[DFT (r2SCAN)] HfTa₂AlC₄ (space group P1, #1): unit cell volume (Z = 1) = 88.90 Å³